First-principles data

Crystal, Symmetry, System, Method, Remark, Result
O₆TeTl₂, P2/c, -, r2SCAN+rVV10, -, formation energy -0.97 eV per atom
ordered Sr₀.₂₅Ca₀.₇₅O, Pm-3m, -, a thermal average over PBEsol's bands (fitted to HSE06's), -, electrons' conductivity mass on HSE06's bands 0.580 mₑ
BiInO₆Sn, P4₂nm, -, r2SCAN meta-GGA, -, mean Bader basin volume (Bi) 12.6 Å³; mean Bader basin volume (In) 11.5 Å³; mean Bader basin volume (Sn) 10.1 Å³; mean Bader basin volume (O) 13.7 Å³
CdO₅RhSr₂, Immm, -1.5% biaxial strain in the (001) plane, r2SCAN meta-GGA, -, lattice constant a 3.655 Å; lattice constant b 5.834 Å; lattice constant c 11.73 Å; density 6.249 g/cm³; mean distance to the nearest neighbour 2.153 Å; shortest distance from Cd to its first shell of neighbours 2.736 Å
hexagonal cesium cadmium tribromide, -, "vacant cesium site, in the growth that favours it most", r2SCAN+rVV10 with HSE06 band edges, further charges may be stable, formation energy with Fermi level at valence band top (charge +1) 1.79 eV; formation energy with Fermi level at valence band top (charge 0) 2.11 eV; formation energy with Fermi level at valence band top (charge -1) 2.96 eV
cadmium(II) telluride, -, arsenic atom occupying a tellurium lattice site, HSE06 hybrid DFT, the host may rearrange around As_Te(+1), net spin moment (charge +1) 0 μB
GeNi₄P, Pnma, -, r2SCAN meta-GGA, -, interband ε2 (0.5 eV) 31; interband ε2 (0.75 eV) 21; interband ε2 (1 eV) 26; interband ε2 (1.25 eV) 36; interband ε2 (1.5 eV) 35; interband ε2 (2 eV) 21
magnesium orthovanadate, R-3m, -, HSE06+BSE, -, binding energy of the lowest direct exciton 2.057 eV; energy of the lowest bright exciton 3.070 eV; refractive index at 589 nm with excitons 2.004
La₂O₂Sn₃Y₄, I4/mmm, "neutral yttrium-on-tin antisite (9-fold site), 33-atom cell, from the pure elements", WC, doubtful: it includes the strain energy of another functional's geometry, formation energy 3.57 eV
CuNiF4, P21/c, "(010) surface, ending in 2 F over CuNi", r2SCAN+U, -, outer atoms move out from slab middle (F) 0.05 Å
TbBr3, P63/mmc, -, r2SCAN+rVV10 shifted to the HSE06 gap, -, refractive index at 589 nm (across c) 1.79; refractive index at 589 nm (along c) 1.98
Ga₃La₂Ni₅, Ibam, -, r2SCAN meta-GGA, -, mean Bader charge (La) 1.49 e; mean Bader charge (Ni) -0.54 e; mean Bader charge (Ga) -0.09 e